Within r2SCAN, fluorite CaF₂ is found to have a crystal density of 3.22 g/cm3, an energy above the convex hull of competing phases of -1359 meV atom⁻¹ and an E_coh of 5.53 eV/atom. In the lab, it shows a density of 3.18 g/cm³ (natural) and a cohesive energy of 5.35 eV per atom.
Co7Pd (space group P-6m2) was studied in r2SCAN, where its crystal density equals 9.54 g/cm3, its E_coh equals 4.59 eV/atom and its Fermi-level density of states equals 0.84 per eV per atom.
rubidium copper bromide (RbCuBr₂) (space group C2/c) was studied in r2SCAN+rVV10, where its crystal density equals 4.32 g/cm3, its energy above the convex hull of competing phases equals 12 meV atom⁻¹ and its E_coh equals 3.14 eV/atom.
Within r2SCAN+rVV10, C12H10Cl2CsN2O4 (space group P-1) is found to have a crystal density of 2.03 g/cm3.
Cs2FeVS4 (space group F222) was studied in r2SCAN+rVV10, where its crystal density equals 3.34 g/cm3, its energy above the convex hull of competing phases equals 360 meV atom⁻¹ and its E_coh equals 3.90 eV/atom.
Within r2SCAN+rVV10, Mg2Zn16P6Se9 (space group F222) is found to have a crystal density of 4.84 g/cm3, an energy above the convex hull of competing phases of 40 meV atom⁻¹ and an E_coh of 2.91 eV/atom.
PdMn intermetallic (space group P4/mmm) was studied in PBEsol, where its crystal density equals 9.609 g/cm3, its ⟨dNN⟩ equals 2.671 Å and its average nearest-neighbor distance at the 12-coordinate Pd site equals 2.705 Å.
Within a learned potential, a-Te₈₅As₁₅ is found to have a density (d) of 5.740 g/cm3, a number density of 28.88 atoms/nm³ and an average CN of 2.587.
Within r2SCAN, Li₄O(O₂) (space group C2/m) is found to have a crystal density of 2.12 g/cm3 and an E_coh of 3.80 eV/atom.
manganese iron oxide (MnFeO₃) (space group P-1) was studied in r2SCAN+U, where its crystal density equals 5.17 g/cm3 and its energy above the convex hull of competing phases equals 24 meV atom⁻¹. Measurements on MnFeO3 (bixbyite, Ia-3) find a density of 4.945 g/cm³.
Within r2SCAN+rVV10, AgGaTeSe (space group I2₁2₁2₁) is found to have a crystal density of 5.86 g/cm3, an energy above the convex hull of competing phases of 15 meV atom⁻¹ and an E_coh of 3.25 eV/atom.
Within r2SCAN, titanium palladium nickel germanide (TiPd₂NiGe₂) (space group P-4m2) is found to have a crystal density of 8.517 g/cm3, a ⟨dNN⟩ of 2.570 Å, a length of lattice vector a of 3.750 Å, a unit cell dimension c of 6.441 Å and an average nearest-neighbor distance at the 12-coordinate Ti site of 2.688 Å.
Within r2SCAN+rVV10, cesium gold germanide (Cs₃AuGe₄) (space group Pmmn) is found to have a crystal density of 5.18 g/cm3, an energy above the convex hull of competing phases of -48 meV atom⁻¹ and an E_coh of 3.14 eV/atom.
potassium palladium germanide (K₂Pd₃Ge₃) (space group P4/nmm) was studied in r2SCAN+rVV10, where its crystal density equals 5.86 g/cm3, its energy above the convex hull of competing phases equals 68 meV atom⁻¹, its E_coh equals 3.79 eV/atom and its Fermi-level density of states equals 0.38 per eV per atom.
Within r2SCAN, BaPtGaSnGe (space group Amm2) (superlattice, 2/2 stacking) is found to have a crystal density of 8.386 g/cm3, a ⟨dNN⟩ of 2.731 Å, a length of lattice vector a of 13.31 Å, a unit-cell parameter b of 6.639 Å, a unit cell dimension c of 10.64 Å and a mean separation ⟨d⟩ between tin and its 4 closest neighbors of 2.806 Å.
Within r2SCAN, Ca3ZnO4 (space group P63mc) is found to have a crystal density of 3.83 g/cm3, an energy above the convex hull of competing phases of 74 meV atom⁻¹ and an E_coh of 5.13 eV/atom.
Within r2SCAN+rVV10, In₃AsP₂ (space group Cc) is found to have a crystal density of 5.06 g/cm3, an energy above the convex hull of competing phases of 2 meV atom⁻¹ and an E_coh of 3.37 eV/atom.
Within r2SCAN, Zr9C8Sb2 (space group R-3m) is found to have a crystal density of 6.57 g/cm3, an energy above the convex hull of competing phases of 14 meV atom⁻¹, an E_coh of 7.10 eV/atom and a Fermi-level density of states of 0.21 per eV per atom.
Ni2InSb3 (space group C2221) was studied in r2SCAN+rVV10, where its crystal density equals 8.30 g/cm3, its energy above the convex hull of competing phases equals 216 meV atom⁻¹, its E_coh equals 3.51 eV/atom and its Fermi-level density of states equals 0.52 per eV per atom.
Within r2SCAN, KBaSeBr (space group P4/mmm) is found to have a crystal density of 3.841 g/cm3, a ⟨dNN⟩ of 3.290 Å, a length of lattice vector a of 4.653 Å, a unit cell dimension c of 6.696 Å and an average nearest-neighbor distance at the 6-coordinate Br site of 3.309 Å.
Mg₂ZnSeS₂ (space group Cmc2₁) was studied in r2SCAN+rVV10, where its crystal density equals 3.16 g/cm3, its energy above the convex hull of competing phases equals 55 meV atom⁻¹ and its E_coh equals 3.72 eV/atom.
lithium strontium bromide (Li₂SrBr₄) (space group P-1) was studied in r2SCAN, where its crystal density equals 3.43 g/cm3, its energy above the convex hull of competing phases equals 25 meV atom⁻¹ and its E_coh equals 3.48 eV/atom.
sodium copper silver antimonide (Na₄CuAgSb₂) (space group Pmma) was studied in r2SCAN+rVV10, where its crystal density equals 4.24 g/cm3, its energy above the convex hull of competing phases equals 23 meV atom⁻¹ and its E_coh equals 2.56 eV/atom.
yttrium manganese aluminum carbide (YMn₂AlC) (space group Cmcm) was studied in r2SCAN, where its crystal density equals 5.15 g/cm3, its E_coh equals 4.63 eV/atom and its Fermi-level density of states equals 0.323 per eV per atom.